| formula | space group | lab value | theory | result |
|---|---|---|---|---|
| Ti4NbMoNi2 | P4/mmm | - | PBEsol+DMFT | coefficient of the T-linear term in the electronic heat capacity 23.936 mJ/(mol K²) |
| β-PbO2 | P42/mnm | standard entropy = 68.6 J/(mol K) (tetragonal, 298 K) | r²SCAN | vibrational entropy at 50 K 8.1 J/(mol K); vibrational entropy at 100 K 24.0 J/(mol K); vibrational entropy at 200 K 52.2 J/(mol K); vibrational entropy at 298 K 74.7 J/(mol K); vibrational entropy at 600 K 121.5 J/(mol K); vibrational entropy at 1000 K 158.4 J/(mol K) |
| Ce2AgO2S2 | P-3m1 | - | r²SCAN | energy above the hull (EAH) 78 meV per atom; cohesion energy 5.66 eV per atom; density of states at the Fermi energy 0.68 per eV per atom; bare linear specific-heat coefficient γb 11.20 mJ/(mol K²); calculated density 5.34 g cm⁻³ |
| LaRh2In2 | P4/nmm | - | r²SCAN | energy above the hull (EAH) 83 meV per atom; cohesion energy 4.56 eV per atom; density of states at the Fermi energy 0.50 per eV per atom; bare linear specific-heat coefficient γb 5.95 mJ/(mol K²); calculated density 8.63 g cm⁻³ |
| Ta2Mo2C3 | C2/m | - | r²SCAN | energy above the hull (EAH) 44 meV per atom; cohesion energy 7.55 eV per atom; density of states at the Fermi energy 0.40 per eV per atom; bare linear specific-heat coefficient γb 6.51 mJ/(mol K²); calculated density 11.74 g cm⁻³; energy of formation including the spin-orbit interaction -0.404 eV per atom |
| PtGeO4 | P2/m | - | r2SCAN, quasi-harmonic to first order, at constant pressure, with the electrons' part, if any | Cp(300 K) from r2SCAN 106.2 J/(mol K) |
| In4PAs2Sb | P-42m | - | PET-OMAD-S (machine-learned potential) | lowest zone-centre optic mode frequency (negative when imaginary) 47.03 cm-1; mean coefficient of linear thermal expansion at T = 300 K 3.544 ppm/°C; thermodynamic Grüneisen parameter γth at 300 K 0.409; heat capacity at 300 K under constant pressure 189.52 J/(mol K); S(298.15 K) 313.28 J/(mol K) |
| Na2Sr2Tl | I4/mmm | - | r²SCAN | energy above the hull (EAH) 19 meV per atom; cohesion energy 1.79 eV per atom; density of states at the Fermi energy 0.59 per eV per atom; bare linear specific-heat coefficient γb 6.90 mJ/(mol K²); calculated density 3.58 g cm⁻³; energy of formation including the spin-orbit interaction -0.243 eV per atom |
| ordered Hf0.5Ti0.5O2 | I41/amd | - | PET-OMAD-S (machine-learned potential) | mean coefficient of linear thermal expansion at T = 300 K 3.494 ppm/°C; thermodynamic Grüneisen parameter γth at 300 K 0.807; heat capacity at 300 K under constant pressure 56.61 J/(mol K); S(298.15 K) 60.63 J/(mol K) |
| Ti4NiAl11 | P4mm | - | r²SCAN | energy above the hull (EAH) 58 meV per atom; cohesion energy 4.36 eV per atom; density of states at the Fermi energy 0.32 per eV per atom; bare linear specific-heat coefficient γb 12.3 mJ/(mol K²); calculated density 3.73 g cm⁻³ |
| LaCoSi3 | Cmmm | - | r²SCAN | energy above the hull (EAH) 102 meV per atom; cohesion energy 5.05 eV per atom; density of states at the Fermi energy 0.45 per eV per atom; bare linear specific-heat coefficient γb 5.25 mJ/(mol K²); calculated density 5.23 g cm⁻³ |
| MgFeB4 | Cmmm | - | r²SCAN | energy above the hull (EAH) 8 meV per atom; cohesion energy 5.40 eV per atom; density of states at the Fermi energy 0.018 per eV per atom; bare linear specific-heat coefficient γb 0.24 mJ/(mol K²); calculated density 4.03 g cm⁻³ |